PbAu2P2 [Cmcm] / DFT-PBE / unit cell volume 433.4 Å³ / number of atoms in the cell 20
GeScInTe4 [F222] / PET-MAD-S 1.6 (machine-learned potential) / unit cell volume 848.0 Å³ / number of formula units Z 4 / volume per atom 30.28 Å³
Al5Ag4Ni [P3m1] / DFT-r2SCAN / unit cell volume (Z = 1) 156.2 Å³
AgBiCr2O8 [I-4] / r2SCAN+rVV10 / unit cell volume 294.0 Å³ / number of atoms in the cell 24
Ca2MgAl2Si3O12 [P1] / DFT-r2SCAN / unit cell volume (Z = 1) 214.2 Å³ / volume per atom 10.71 Å³
InTi3N5 [P63/mmc] / DFT-r2SCAN / unit cell volume 242.8 Å³ / number of formula units Z 2
EuRuP2O8 [C2/m] / DFT-r2SCAN / unit cell volume (24 atoms) 298.6 Å³
BiHo6O12 [R-3] / DFT-r2SCAN / unit cell volume (hexagonal axes, 57 atoms) 777.5 Å³
Ni4ZnO6 [Cmcm] / DFT-r2SCAN / unit cell volume (Z = 4) 401.3 Å³
Pd3Rh [Pmmm] / DFT-PBEsol / unit cell volume (4 atoms) 57.17 Å³
LuZr [Cm] / DFT-PBEsol / unit cell volume 393.7 Å³ / number of atoms in the cell 16
CaI2 [P-3m1] / PBE+D3 / unit cell volume (3 atoms) 117.9 Å³ / volume per atom 39.29 Å³
HfZrMn4 [F-43m] / DFT-HSE06 (remark: doubtful) / unit cell volume 435.6 Å³ / number of atoms in the cell 24 / volume per atom 18.15 Å³
In2CdSiN4 [I-42m] / MACE-MPA-0 (machine-learned potential) / unit cell volume (16 atoms) 223.2 Å³ / volume per atom 13.95 Å³
Ru2LaP2 [I4/mmm] / HISS / unit cell volume (Z = 2) 172.5 Å³
B6Al2P7As [P3m1] / DFT-PBEsol / unit cell volume (Z = 1) 216.1 Å³ / volume per atom 13.51 Å³
NpLi4O5 [I4/m] / DFT-r2SCAN / unit cell volume (Z = 2) 195.6 Å³ / volume per atom 9.780 Å³
FeTeSe [Pmn2_1] / DFT-PBE / unit cell volume (Z = 2) 117.4 Å³
cubic Ag2O [Pn-3m] / DFT (LDA) / unit cell volume 102.0 Å³ / number of formula units Z 2
NbSi [Fm-3m] / DFT-PBE / unit cell volume (8 atoms) 136.2 Å³
RhNaTl2F6 [Fm-3m] / PET-OMat-S (machine-learned potential) / unit cell volume (Z = 4) 648.0 Å³
In2Ga2Se3Te [Fmm2] / MACE-MPA-0 (machine-learned potential) / unit cell volume 909.9 Å³ / number of atoms in the cell 32 / volume per atom 28.44 Å³
Au5Mn2Si [Pbam] / DFT-PBEsol / unit cell volume 256.4 Å³ / number of formula units Z 2 / volume per atom 16.03 Å³
KNa2Nb3O9 [P3c1] / r2SCAN+rVV10 / unit cell volume (30 atoms) 369.0 Å³ / volume per atom 12.30 Å³
Cd3BeS4 [I-42m] / DFT-r2SCAN / unit cell volume (Z = 2) 352.8 Å³
Sc4AsSeS2 [Cmmm] / PET-OMAD-S (machine-learned potential) / unit cell volume 295.1 Å³ / number of formula units Z 2 / volume per atom 18.45 Å³
AuPO2 [R-3m] / DFT-PBEsol / unit cell volume (hexagonal axes) 154.3 Å³ / number of formula units Z 3
ZrHf3 [P-6m2] / r2SCAN-L / unit cell volume 90.52 Å³ / number of formula units Z 1
GaIn4P2Sb3 [C2] / MACE-MPA-0 (machine-learned potential) / unit cell volume 613.7 Å³ / number of formula units Z 2
Mo6Ga3N4 [P-6m2] / DFT-r2SCAN / unit cell volume (13 atoms) 159.0 Å³
CdPb5S6 [C2/m] / DFT-PBEsol / unit cell volume 592.9 Å³ / number of formula units Z 2
Si3As4 [P6_3/m] / DFT-HSE06 / unit cell volume (Z = 2) 344.6 Å³